KNaBa4C12H7 in No. 156 was studied in r2SCAN, where its unit cell volume equals 372.2 Å³ and its number of formula units Z equals 1.